Simulation summary

- CsNaPtH<sub>6</sub> (P312): r²SCAN minimum platinum–hydrogen bond distance d<sub>min</sub> 1.63 Å, minimum sodium–hydrogen bond distance d<sub>min</sub> 2.31 Å, minimum cesium–hydrogen bond distance d<sub>min</sub> 2.92 Å
- MgPd<sub>2</sub>P (Pnma): r²SCAN minimum palladium–phosphorus bond distance d<sub>min</sub> 2.39 Å, minimum magnesium–phosphorus bond distance d<sub>min</sub> 2.69 Å
- YCo<sub>2</sub>In (Pmma): r²SCAN distance between nearest cobalt atoms 2.43 Å, minimum yttrium–cobalt bond distance d<sub>min</sub> 2.73 Å, minimum cobalt–indium bond distance d<sub>min</sub> 2.80 Å
- ZnC4N2S4O8F12 (P21/c): r²SCAN+rVV10 minimum carbon–fluorine bond distance d<sub>min</sub> 1.32 Å, minimum sulfur–oxygen bond distance d<sub>min</sub> 1.42 Å, minimum nitrogen–sulfur bond distance d<sub>min</sub> 1.54 Å, minimum zinc–oxygen bond distance d<sub>min</sub> 2.03 Å